First-principles data

r2SCAN meta-GGA gives ZrCuAu2Zn2 [P-3m1] a Fermi-level density of states g(E_F) in the presence of SOC of 0.57 per eV per atom.
r2SCAN meta-GGA gives La3PtCu [P-1] a Fermi-level density of states g(E_F) in the presence of SOC of 0.75 per eV per atom and an atomisation energy per atom including spin-orbit effects of 4.65 eV atom⁻¹.
r2SCAN meta-GGA gives Mn2Pd4Pt3 [C2/m] a Fermi-level density of states g(E_F) in the presence of SOC of 0.84 per eV per atom.
r2SCAN meta-GGA predicts that Mg3ZrPt2 [Pmc21] has a Fermi-level density of states g(E_F) in the presence of SOC of 0.50 per eV per atom and an atomisation energy per atom including spin-orbit effects of 4.26 eV atom⁻¹.
r2SCAN meta-GGA predicts that Rh4IrGa5 [P4/mmm] has a Fermi-level density of states g(E_F) in the presence of SOC of 0.31 per eV per atom.